First-principles data

We ran DFT-r2SCAN on Ca2Ag5Zn2Al [#127] and found that its energy above hull is 93 meV/atom, its cohesive energy is 2.66 eV/atom, its states at Fermi level is 0.37 per eV per atom, its unenhanced Sommerfeld coefficient is 8.7 mJ/(mol K²) and its density is 6.61 g/cm³. When CsCoPuSe3 [#63] is calculated with r2SCAN+rVV10, the energy above hull is 0.0 meV/atom, the cohesive energy is 4.27 eV/atom, the states at Fermi level is 0.13 per eV per atom, the unenhanced Sommerfeld coefficient is 1.86 mJ/(mol K²), the density is 6.27 g/cm³ and the formation energy with spin-orbit coupling is -1.334 eV/atom.